DFT results

[r2SCAN+U] SrBiMnSbO6 (Pc): critical temperature for antiferromagnetic order = 19 K, mean-field estimate of the ordering temperature = 31 K, θCW = -64 K, magnon energy bandwidth = 3.9 meV, maximum spin-wave velocity = 2.5 km s⁻¹, spin-wave velocity along the slowest direction = 0.91 km s⁻¹
[r2SCAN+rVV10] MgCa3P (P2_1/m, No. 11): zz component of the Mg electric-field-gradient tensor in its principal axis system = 0.70 ×10²¹ V/m², Mg-site field-gradient asymmetry parameter = 0.62, Mg quadrupolar coupling magnitude = 3.36 MHz, highest zero-field quadrupole resonance frequency of the Mg nuclei = 0.947 MHz, zz component of the P electric-field-gradient tensor in its principal axis system = 0.34 ×10²¹ V/m², P-site field-gradient asymmetry parameter = 0.16